First-principles data

Formula & Symmetry & Method & Result \\
\hline
UK$_3$I$_2$Br$_6$ & C2/m & r2SCAN+U & absolute value of the spin moment μ$_S$ at the U site (SOC included) 1.22 μ_B; net spin moment with SOC 0.95 μB per formula unit \\
VCrRhIr & Pmmm & r²SCAN & absolute value of the spin moment μ$_S$ at the Cr site (SOC included) 2.63 μ_B \\
Ca2CeWO6 & R-3 & r2SCAN+U & absolute value of the spin moment μ$_S$ at the Ce site (SOC included) 0.93 μ_B; absolute value of the spin moment μ$_S$ at the W site (SOC included) 0.41 μ_B; net spin moment with SOC 1.93 μB per formula unit \\
Hf$_3$Fe$_2$Ni & P4/mmm, #123 & r²SCAN & absolute value of the spin moment μ$_S$ at the Fe site (SOC included) 1.39 μ_B; absolute value of the spin moment μ$_S$ at the Ni site (SOC included) 0.19 μ_B; net spin moment with SOC 1.51 μB per formula unit \\
K2NpZr2S6 & C2/m & r2SCAN+rVV10 & absolute value of the spin moment μ$_S$ at the Np site (SOC included) 3.30 μ_B \\
PbZnCo$_2$F$_8$ & P2/m, #10 & r2SCAN+U & absolute value of the spin moment μ$_S$ at the Co site (SOC included) 2.63 μ_B \\
NaTl4Np3S8 & R-3m & r2SCAN+rVV10 & absolute value of the spin moment μ$_S$ at the Np site (SOC included) 3.03 μ_B; net spin moment with SOC 9.58 μB per formula unit \\
Cs3LiU2Se6 & C2/m & r2SCAN+rVV10 & absolute value of the spin moment μ$_S$ at the U site (SOC included) 1.89 μ_B; net spin moment with SOC 3.77 μB per formula unit \\